Task: estimate the PBEsol+DMFT result for tetragonal Ni₂AuCu in P4mm.
Answer: Sommerfeld coefficient γ 30.072 mJ/(mol K²)